Re4S2Se5Te (space group P3m1) by LDA -> volume of the unit cell 226.1 Å³, number of formula units Z 1
intermetallic Lu2Mg7Sn (space group No. 123) by r²SCAN -> cell volume V 474.0 Å³, number of atoms in the cell 20
Pb2TeSe6 (space group No. 12) by r2SCAN+rVV10 -> conventional cell volume 499.6 Å³, number of formula units Z 2
tantalum titanium carbide (TaTi3C4) (space group No. 215) by GFN1-xTB (tight binding) -> unit-cell volume 95.99 Å³, number of atoms in the cell 8
Ti (space group R-3m) by EAM (force field) -> unit cell volume (hexagonal axes, 9 atoms) 161.0 Å³
Sn3Ge4Si3 (space group No. 8) by vdW-DF-C09 -> volume of the conventional unit cell 517.7 Å³, number of formula units Z 2
tin dioxide (space group No. 162) by r2SCAN+U+rVV10 -> volume of the conventional unit cell (9 atoms) 105.9 Å³, volume per atom 11.77 Å³
ScNb3C4 (space group P4/mmm) by r2SCAN+rVV10 -> volume of the conventional unit cell 91.12 Å³, number of atoms in the cell 8